Calculated properties

r²SCAN+rVV10 gives Ag2Al2TeSe3 in No. 5 a unit-cell volume of 411.0 Å³ and a number of formula units Z of 2. PET-OMat-S+D3(BJ) (machine-learned potential) predicts that Cs4Sn3PbBr12 in No. 229 has a unit-cell volume (Z = 2) of 1601 Å³. r²SCAN+D4 predicts that Pb2Nb2O3(SeO3)4 in No. 15 has a unit-cell volume (Z = 4) of 1428 Å³. r²SCAN+rVV10 gives ScAlRhTa3O6F12 in No. 143 a unit-cell volume of 307.7 Å³ and a number of atoms in the cell of 24. PBEsol gives AuCu2Sn3 in C2/m a unit-cell volume (24 atoms) of 472.4 Å³. SevenNet-l3i5+D3(BJ) (machine-learned potential) predicts that HfSn3SSe7 in No. 156 has a unit-cell volume (12 atoms) of 304.6 Å³ and a volume per atom of 25.38 Å³. MACE-MPA-0 (machine-learned potential) gives RbCrVCl6 in P312 a unit-cell volume (9 atoms) of 263.8 Å³. PET-MAD-S 1.6 (machine-learned potential) gives Ca4GaP in P4/mmm a unit-cell volume (6 atoms) of 177.7 Å³.